First-principles data

Crystal	Symmetry	Method	Remark	Net moment per formula unit [μB]
In18RuMoReO36	P3	HSEsol	the magnetic order is undecided	3.00
thallium tantalum oxide (Tl3TaO4)	#173	r²SCANh	-	0.00
potassium azide	#166	PBEsol	-	0.00
MnPO4	C2/c	r²SCAN+U+rVV10	-	0.00
Zr3Mn2Ga6	Pmmn	r2SCAN	-	0.00
cobalt cadmium boride (Co3Cd2B2)	#65	HSEsol	another spin order may be lower	3.88
titanium difluoride	#225	r2SCAN	other calculations of this phase find no net moment	2.00
CoMoCl5	P-1	r²SCAN+rVV10	-	0.00
C10H8AgN2O10V4	#2	r²SCAN+rVV10	-	1.00
iron aluminum silicide (Fe3Al2Si)	#194	PBEsol	other calculations of this phase find no net moment	4.20
Ta2VO6	C2/m	r2SCAN	other calculations of this phase find no net moment	3.00
Co4ZnSi3	R3	r2SCAN	-	2.2
cesium tetraiodogallate	#62	HSEsol	-	0.00
titanium beryllium germanide (Ti3Be2Ge2)	#71	r2SCAN	-	0.00
calcium metasilicate	#11	r2SCAN	-	0.00
CoB2O4	I-4	r2SCAN	-	0.00
ruthenium osmium silicide (Ru3OsSi4)	#146	r2SCAN	-	0.00
gadolinium yttrium oxide (GdYO2)	#166	r2SCAN	-	0.00
CsYbInTe3	Cmcm	r²SCAN+rVV10	-	0.13
VCrGeC	#164	r2SCAN	-	0.00
AgScP2Se6	#163	r2SCAN	-	0.00
PtNi3 intermetallic	#166	BEEF-vdW	-	2.32
Y4FeBi intermetallic	#15	r2SCAN	-	0.00
Ta2MnRu3 intermetallic	#123	mBEEF	other calculations of this phase find no net moment	4.51